DFT results

## silver bismuth oxide (AgBiO₂) (P2₁/m)
r2SCAN meta-GGA results
total magnetization: 0.00 μB per formula unit

## Na₄SiO₄ (P1̄)
r2SCAN meta-GGA results
total magnetization: 0.00 μB per formula unit

## ScFe₂Co intermetallic (R3̄m)
DFT (PBE) results
total magnetization: 5.02 μB per formula unit

## indium chromium molybdenum oxide (In₁₁CrMo₁₂O₄₈) (Cmmm)
r²SCAN+U results
remark: the magnetic order is undecided
total magnetization: 15.00 μB per formula unit

## orthorhombic CrErO₃
HSE06 hybrid DFT results
remark: other calculations of this phase find no net moment
total magnetization: 6.0 μB per formula unit

## Ti3FeIr2GaAl2 (Amm2)
r2SCAN meta-GGA results
total magnetization: 1.86 μB per formula unit

## tantalum beryllium boride (TaBeB) (P6₃/mmc)
r2SCAN meta-GGA results
total magnetization: 0.00 μB per formula unit

## nickel gallium oxide (NiGaO₃) (P6₃/mmc)
SCAN results
remark: another spin order may be lower
total magnetization: 1.0 μB per formula unit

## LaLiSiS₄ (Ama2)
r2SCAN meta-GGA results
total magnetization: 0.00 μB per formula unit

## magnesium scandium oxide (MgSc₂O₄) (R3m)
DFT (PBE) results
total magnetization: 0.00 μB per formula unit

## LaRu₄Bi₁₂ intermetallic (Im3̄)
r2SCAN meta-GGA results
total magnetization: 0.00 μB per formula unit

## Mo2Co3Pt3 (Pmmm)
DFT (PBEsol) results
remark: another spin order may be lower
total magnetization: 1.59 μB per formula unit

## iron nickel germanide (FeNi₁₂Ge₃) (P4/mmm)
r2SCAN meta-GGA results
remark: the magnetic order is undecided
total magnetization: 6.50 μB per formula unit

## SnFeLaCaO₆ (Pc)
r²SCAN+U results
total magnetization: 0.00 μB per formula unit

## potassium iridium bromide (K₂IrBr₆) (I4/m)
r²SCAN+rVV10 results
total magnetization: 0.00 μB per formula unit

## beta-CoSO₄
r²SCAN+U results
total magnetization: 0.00 μB per formula unit

## TiHf₅Ba₂Ra₄O₁₈ (C2/m)
r²SCANh results
total magnetization: 0.00 μB per formula unit

## rock salt SrTe (Fm3̄m)
r²SCAN+rVV10 results
total magnetization: 0.00 μB per formula unit

## Nb4WReB4 (P4/m)
r2SCAN meta-GGA results
total magnetization: 0.00 μB per formula unit

## PtPd₅Ni₆ intermetallic (Pmm2)
DFT (PBEsol) results
remark: doubtful; another spin order may be lower
total magnetization: 6.12 μB per formula unit

## URb₂Cl₄F₂ (C2/m)
r²SCAN+U results
remark: the magnetic order is undecided
total magnetization: 2.00 μB per formula unit

## Co3Al (Fm-3m)
r2SCAN meta-GGA results
total magnetization: 4.91 μB per formula unit

## CrCaSiO₄ (C2/c)
r2SCAN meta-GGA results
total magnetization: 0.00 μB per formula unit

## Zr₂Co₂Al intermetallic (P4/mbm)
r2SCAN meta-GGA results
total magnetization: 0.00 μB per formula unit